First-principles data

Crystal	Space group	Method	Result
NiCu	Pmmn	r2SCAN with spin–orbit coupling	spin magnetisation 0.29 T
Ag2MoCl6	P-1, No. 2	r2SCAN+U+rVV10	atomic volume 23 A^3/atom